Simulation summary

- Ca8Ir2Au in Cm: DFT-r2SCAN resistivity times mean free path along worst axis 50.9 ×10⁻¹⁶ Ω m²
- La2Zn3InGa4 in P-4m2: DFT-r2SCAN resistivity times mean free path along worst axis 39.5 ×10⁻¹⁶ Ω m²
- PtSn2Y in P4/nmm, No. 129: DFT-r2SCAN resistivity times mean free path along worst axis 393 ×10⁻¹⁶ Ω m²
- La3Sc2Ag3 in Immm: DFT-r2SCAN resistivity times mean free path along worst axis 42.9 ×10⁻¹⁶ Ω m², spin polarisation of current 2 %
- CeMnSi in P4/nmm, No. 129: DFT-r2SCAN resistivity times mean free path along worst axis 95.3 ×10⁻¹⁶ Ω m²
- AgSnZr in P63mc, No. 186: DFT-r2SCAN resistivity times mean free path along worst axis 67.9 ×10⁻¹⁶ Ω m²
- AlGa2Y2 in P4/mbm, No. 127: DFT-r2SCAN resistivity times mean free path along worst axis 19.2 ×10⁻¹⁶ Ω m²
- Ba2PPd in P21/m, No. 11: r²SCAN+rVV10 resistivity times mean free path along worst axis 81.0 ×10⁻¹⁶ Ω m²
- LaYRh2B2N2 in P4mm: DFT-r2SCAN resistivity times mean free path along worst axis 24.1 ×10⁻¹⁶ Ω m²
- Ir2LaMg3RhY2 in Amm2, No. 38: DFT-r2SCAN resistivity times mean free path along worst axis 24.0 ×10⁻¹⁶ Ω m²
- BaSr2CaCu in P4/mmm: DFT-r2SCAN resistivity times mean free path along worst axis 31.3 ×10⁻¹⁶ Ω m²
- Mg14SnZr in P-6m2, No. 187: DFT-r2SCAN resistivity times mean free path along worst axis 32.5 ×10⁻¹⁶ Ω m²
- CuMg3Pd12 in P4/mmm, No. 123: DFT-r2SCAN resistivity times mean free path along worst axis 10.3 ×10⁻¹⁶ Ω m²
- Au2GeMn in Pmma, No. 51: DFT-r2SCAN resistivity times mean free path along worst axis 24.4 ×10⁻¹⁶ Ω m²
- Zr2V4Si3C3 in C2/c: DFT-r2SCAN resistivity times mean free path along worst axis 29.3 ×10⁻¹⁶ Ω m²
- C12H16AuS8 in P1, No. 1: r²SCAN+rVV10 resistivity times mean free path along worst axis 246 ×10⁻¹⁶ Ω m²
- AuInSn in P42/mmc: DFT-r2SCAN resistivity times mean free path along worst axis 14.4 ×10⁻¹⁶ Ω m²
- Mg3Pd4Zn4 in I4/mmm, No. 139: DFT-r2SCAN resistivity times mean free path along worst axis 14.3 ×10⁻¹⁶ Ω m²
- MoPt in Amm2: DFT-r2SCAN resistivity times mean free path along worst axis 16.0 ×10⁻¹⁶ Ω m²
- CrS6Sc2Zr in R3, No. 146: DFT-r2SCAN resistivity times mean free path along worst axis 74.7 ×10⁻¹⁶ Ω m², spin polarisation of current 100 %
- La2Ni2In in Cmmm: DFT-r2SCAN resistivity times mean free path along worst axis 29.5 ×10⁻¹⁶ Ω m²
- AuRhZr2 in P4/mmm, No. 123: DFT-r2SCAN resistivity times mean free path along worst axis 35.7 ×10⁻¹⁶ Ω m²
- BaRh2Zn2 in I4/mmm: DFT-r2SCAN resistivity times mean free path along worst axis 28.4 ×10⁻¹⁶ Ω m²
- MnRu3Al4 in I4/mmm: DFT-r2SCAN resistivity times mean free path along worst axis 15.6 ×10⁻¹⁶ Ω m²